Calculated properties

Compound & Symmetry & System & Method & Result \\
\hline
monoclinic Y$_4$Ir$_2$In$_5$ & P2/m, No. 10 & - & r2SCAN & energy above hull (E$_{hull}$) 60 meV per atom; E$_{coh}$ 4.58 eV/atom; density of states at the Fermi energy 0.60 per eV per atom; bare electronic specific heat coefficient γ 15.6 mJ/(mol K²); theoretical density 8.16 g/cm3; SOC-corrected formation energy -0.689 eV/atom \\
trigonal VMo$_2$CrN$_4$ & P3m1, No. 156 & (11$\bar{2}$0) surface plane, 4.2-Å-thick slab & PBEsol+DMFT & electronic heat capacity coefficient 15.528 mJ/(mol K²) \\
Zr2V3Ir & P63/mmc & - & r2SCAN & energy above hull (E$_{hull}$) 26 meV per atom; E$_{coh}$ 5.87 eV/atom; density of states at the Fermi energy 0.76 per eV per atom; bare electronic specific heat coefficient γ 10.74 mJ/(mol K²); theoretical density 8.85 g/cm3; SOC-corrected formation energy -0.456 eV/atom \\
orthorhombic Ta$_3$Mn & Cmmm, No. 65 & - & PBEsol+DMFT & electronic heat capacity coefficient 9.604 mJ/(mol K²) \\
hexagonal ordered Mg$_2$RhGe$_{0.5}$Si$_{0.5}$ & P$\bar{6}$m2, No. 187 & - & r2SCAN & energy above hull (E$_{hull}$) 22 meV per atom; E$_{coh}$ 3.83 eV/atom; density of states at the Fermi energy 0.22 per eV per atom; bare electronic specific heat coefficient γ 2.04 mJ/(mol K²); theoretical density 4.93 g/cm3 \\
monoclinic K(HF)(H$_2$PO$_4$) & P2$_1$/c, No. 14 & - & r2SCAN & isochoric molar heat capacity at 50 K 40 J/(mol K); isochoric molar heat capacity at 100 K 74 J/(mol K); isochoric molar heat capacity at 200 K 110 J/(mol K); isochoric molar heat capacity at 298 K 136 J/(mol K); isochoric molar heat capacity at 600 K 187 J/(mol K); isochoric molar heat capacity at 1000 K 216 J/(mol K) \\
orthorhombic NiSbAs & Pmn2$_1$, No. 31 & - & r2SCAN+rVV10, harmonic, at constant volume & harmonic phonon specific heat C$_{ph}$ at 298 K using the r2SCAN functional 70.2 J/(mol K) \\
orthorhombic VSnS$_3$Se & Ima2, No. 46 & under biaxial strain of +1% in the (001) plane & PBEsol+DMFT & electronic heat capacity coefficient 24.882 mJ/(mol K²) \\